Simulation summary

Rb2S3 (100)/SiC (110) [F-43m] by r2SCAN+rVV10 with HSE06 band edges -> band offset VBM(Rb2S3) − VBM(SiC) 0.21 eV, band offset CBM(Rb2S3) − CBM(SiC) 0.39 eV